Simulation summary

With r2SCAN, we obtain for ZrHg [P4/mmm] a formation energy relative to the convex hull of 0.0 meV per atom, a D(E_F) of 0.55 per eV per atom, a γ_band of 2.58 mJ/(mol K²), a theoretical density of 11.35 g/cc and a spin-orbit-corrected formation energy per atom of -0.318 eV/atom.